rhombohedral BaF₆Sn (R-3m, #166) / DFT-HSE06 / volume of the unit cell (hexagonal axes, Z = 3) 370.5 Å³